{"compound": "PdHfS4", "space_group": "P-3m1", "method": "r2SCAN+rVV10", "unit-cell volume [Å³]": 123.3, "number of formula units Z": 1}
{"compound": "Ti4TaZr3Si8", "space_group": "#25", "method": "PBE", "unit-cell volume [Å³]": 257.3, "number of atoms in the cell": 16}
{"compound": "GaNiMgSc", "space_group": "#216", "method": "r²SCAN", "unit-cell volume [Å³]": 259.2, "number of atoms in the cell": 16, "volume per atom [Å³]": 16.20}
{"compound": "AuPd3Y2Si4", "space_group": "#115", "method": "r²SCAN", "unit-cell volume [Å³]": 173.8, "number of atoms in the cell": 10}
{"compound": "Mg2Cd15Si6B2O32", "space_group": "P-1", "method": "r²SCAN", "unit-cell volume (57 atoms) [Å³]": 706.2}
{"compound": "C3Si2", "space_group": "#160", "method": "MACE-MPA-0 (machine-learned potential)", "unit-cell volume (hexagonal axes) [Å³]": 293.9, "number of formula units Z": 6}
{"compound": "Ta2PdO7", "space_group": "#14", "method": "r2SCAN+rVV10", "unit-cell volume (Z = 8) [Å³]": 907.2, "volume per atom [Å³]": 11.34}
{"compound": "Al4CuAg2", "space_group": "#160", "method": "r²SCAN", "unit-cell volume (hexagonal axes, 21 atoms) [Å³]": 326.6}